Formula; Space group; Case; Theory; Remark; Result
Al2 Ca1 Pd4 Sr1; P2₁/m, no. 11; 2/2 SL; BEEF-vdW; doubtful: it includes the strain energy of another functional's geometry; formation energy per atom -0.7 eV atom⁻¹
Ga2Al3AsSb4; Cm; +2% uniaxial strain along [010]; HSE06; -; "a-axis lattice constant 22.26 Å; b 4.377 Å; unit-cell edge length c 6.004 Å; density ρ 4.612 g cm⁻³; mean nearest-neighbour (NN) spacing 2.592 Å; shortest Sb nearest-neighbour distance 2.652 Å"
Zr6MnFe; Amm2; -; r2SCAN; -; "bulk resistivity times mean free path along the axis where the product is largest 26.7 ×10⁻¹⁶ Ω m²; degree of transport spin polarisation -10 %"
Sc2ZrRh3; Cmmm; -; r2SCAN; -; "intensity reflection coefficient at 450 nm 32 %; intensity reflection coefficient at 550 nm 40 %; intensity reflection coefficient at 633 nm 51 %; intensity reflection coefficient at 650 nm 52 %"
Cu1 Ga2 Hf1; Cmcm, no. 63; under 8 GPa; r2SCAN; -; "a-axis lattice constant 3.921 Å; b 9.668 Å; unit-cell edge length c 6.249 Å; density ρ 10.70 g cm⁻³; mean nearest-neighbour (NN) spacing 2.539 Å; shortest Ga nearest-neighbour distance 2.464 Å"
matlockite-type bismuth oxychloride; -; vacant bismuth site; r2SCAN+rVV10 with HSE06 band edges; further charges may be stable; "trap level E_t − E_v (+/3-) 1.09 eV; trap depth E_c − E_t (+/3-) 2.49 eV"
Al1 Ba2 Ge2 Li1; Ibam, no. 72; -; r2SCAN; -; "Ge 4p orbital occupancy per atom 3.9; DOS-weighted average of E − E_F over occupied Ge 4p states -1.91 eV"
Br6 Li2 Zr1; P3̄1m, no. 162; -; rev-vdW-DF2; -; formation energy per atom -1.7 eV atom⁻¹
Fe1 O5 Se2; C2/c, no. 15; -; HSE06; -; calculated electronic band gap 2.7 eV
Bi1 Cs2 F6 Tl1; Fm3̄m, no. 225; electrons; HSE06 + spin-orbit coupling; -; "highest power factor normalised by the relaxation time at room temperature 2.7 ×10¹⁰ W/(m K² s); highest power factor normalised by the relaxation time at 600 K 7.3 ×10¹⁰ W/(m K² s); highest power factor normalised by the relaxation time at 900 K 13 ×10¹⁰ W/(m K² s)"
V2NiRh3; Cmmm; -; r2SCAN; -; "elastic modulus c44 136 GPa; elastic modulus c55 149 GPa; elastic modulus c66 180 GPa"
F8 Li2 Pu1 Ti1; I4̄, no. 82; -; r2SCAN+U; -; "E_hull 54 meV/atom; density ρ 5.46 g cm⁻³"
Ca1 F8 Mo1 Na2; Pmmm, no. 47; -; r2SCAN+U; -; magnetic moment per atom 0.2 μ_B/atom
BaCaGa4O8; Imm2; Ca on Ba's site; HSE06; -; "trap level E_t − E_v (+/0) 0.87 eV; trap depth E_c − E_t (+/0) 4.05 eV"
Ag3 S8 Sb4; C2/m, no. 12; -; r2SCAN; -; N(E_F) with SOC 0.43 per eV per atom
Ca3 Rh2; R3̄, no. 148; -; r2SCAN; -; "volume-normalised absorption cross-section of a small spherical particle in water over 400–700 nm 21 μm²/μm³; volume-normalised absorption cross-section of a small spherical particle in water over 700–1350 nm 6.6 μm²/μm³"
Al2 Cl2 Se1 Te1; Cm, no. 8; -; r2SCAN+rVV10; -; "EFG tensor eigenvalue V_zz for Te -4.20 ×10²¹ V/m²; quadrupole asymmetry parameter for tellurium 0.87; EFG tensor eigenvalue V_zz for Se -8.18 ×10²¹ V/m²; quadrupole asymmetry parameter for selenium 1"
C1 N3 Ti4; R3̄m, no. 166; -; r2SCAN; -; "volume-normalised absorption cross-section of a small spherical particle in water over 400–700 nm 28 μm²/μm³; volume-normalised absorption cross-section of a small spherical particle in water over 700–1350 nm 5.7 μm²/μm³"
Cs1 H4 K1 Rb2; P4/mmm, no. 123; under biaxial strain of -4.5% in the (001) plane, other dimensions fixed; HSE06; -; lowest ω_opt(Γ) (< 0 if imaginary) 37.99 cm^-1
Ge2Ta2O7; Cmc21; -; r2SCAN; -; "refractive index for light polarized along the a axis 2.324; refractive index for polarisation parallel to the b-axis 2.319; refractive index for light polarized along the c axis 2.265"
Au1 Ba1 Zn3; I4mm, no. 107; -; r2SCAN; -; "barium 5d density of states at the Fermi energy per eV per barium atom 0.94; gold 5d density of states at the Fermi energy per eV per gold atom 0.048; zinc 3d density of states at the Fermi energy per eV per zinc atom 0.005"
beta-silicon nitride; -; carbon–magnesium defect pair (C_Si–Mg_Si); HSE06; -; "metastable trap level E_t − E_v (2-/3-) 5.01 eV; metastable trap depth E_c − E_t (2-/3-) 0.76 eV"
L12 MnNi₃; Pm3̄m, no. 221; +2% [110] uniaxial strain; r2SCAN; without LO-TO splitting; highest Γ-point phonon frequency 296 cm^-1
Cd1 Hg2 La1; Fm3̄m, no. 225; -; r2SCAN; -; "intensity reflection coefficient at 450 nm 47 %; intensity reflection coefficient at 550 nm 53 %; intensity reflection coefficient at 633 nm 69 %; intensity reflection coefficient at 650 nm 72 %"